Simulation summary

1. tetragonal AlInAs2 (112) [zincblende (110)] grown on B3 BeTe (110): r²SCAN+rVV10 (remark: not checked against measurements) valence band offset (AlInAs2 relative to BeTe) 0.08 eV, conduction band offset (AlInAs2 relative to BeTe) -0.82 eV
2. F-43m AlP(100) on Pnnm CaCl2(010): r²SCAN+rVV10 with HSE06 band edges valence band offset (AlP relative to CaCl2) 2.15 eV, conduction band offset (AlP relative to CaCl2) -2.63 eV
3. cubic PbS (100) grown on cubic SrTiO3 (100): r²SCAN+rVV10 with HSE06 band edges valence band offset (PbS relative to SrTiO3) 2.46 eV
4. orthorhombic Ag3PS4 (100) grown on monoclinic CuNbO3 (110): r²SCAN+rVV10 with HSE06 band edges valence band offset (Ag3PS4 relative to CuNbO3) 0.248 eV, conduction band offset (Ag3PS4 relative to CuNbO3) 0.303 eV
5. orthorhombic Si2N2O (110) grown on K2NiF4-type Ba2ZrS4 (001): r²SCAN+rVV10 with HSE06 band edges valence band offset (Si2N2O relative to Ba2ZrS4) -0.554 eV, conduction band offset (Si2N2O relative to Ba2ZrS4) 4.74 eV
6. tetragonal AlInAs2 (001) [zincblende (100)] grown on chalcopyrite-type ZnSnSb2 (100): r²SCAN+rVV10 with HSE06 band edges valence band offset (AlInAs2 relative to ZnSnSb2) -0.60 eV, conduction band offset (AlInAs2 relative to ZnSnSb2) 0.43 eV
7. P42/mnm GeO2(110) on Pnma CuSbS2(001): r²SCAN+rVV10 with HSE06 band edges valence band offset (GeO2 relative to CuSbS2) -3.23 eV, conduction band offset (GeO2 relative to CuSbS2) -1.12 eV
8. hexagonal PbI2 (0001) [4H polytype] grown on orthorhombic Sb2S3 (100): r²SCAN+rVV10 with HSE06 band edges valence band offset (PbI2 relative to Sb2S3) -0.738 eV, conduction band offset (PbI2 relative to Sb2S3) -0.324 eV